DFT results

Calculations on tetragonal HfGa2Al3 (P-4m2, #115) with r2SCAN yield a calculated band-gap energy of 0.00 eV.

With r²SCAN+U, we obtain for orthorhombic LiMnFeO4 (Imma, #74) (300 K) a median mean free path of heat-carrying phonons of 100 nm, a median vg (heat carriers) of 3.9 km s⁻¹ and a median phonon lifetime (heat-carrying modes) of 23 ps.

Calculations on tetragonal Zr3Ti2Zn (P4/mmm, #123) with r2SCAN yield a rigidity modulus of 25.2 GPa, an E of 69.5 GPa, a negative ratio of transverse to axial strain of 0.38, a theoretical density of 6.03 g/cm³, a bulk modulus −V(∂P/∂V) of 95.7 GPa and a universal anisotropy index A^U of 2.0.

With r2SCAN, we obtain for cubic Y2AuIn (Fm-3m, #225) a volume per atom of 25.0 Å³/atom.

With r2SCAN, we obtain for the (101) surface of tetragonal Ti2CO (I41/amd, #141) an E_surf of 1.82 J m⁻².

With r2SCAN, we obtain for cubic Mg3TiPt2 (Fd-3m, #227) a density of states at the Fermi level of 0.48 per eV per atom.

With phonons at Γ and the response to a field (r²SCAN+rVV10), we obtain for monoclinic Si2Te3 (C2/m, #12) (temperature: 900, bands: hse06, carriers: electrons, doping: 19) a static permittivity entered in the AMSET transport calculation of 8.4 and a ħω_po of 27 meV.

With r2SCAN, we obtain for rhombohedral YScAs2 (R-3m, #166) a mean Bader charge on yttrium atoms of 1.81 e, a mean Bader charge on scandium atoms of 1.70 e and a mean Bader charge on arsenic atoms of -1.75 e.